N12 gives PbBaFr₂F₆ (space group R3, No. 146) an energy of mixing from FrPbF3 and FrBaF3 in the R3c structure of 2.537 meV/atom.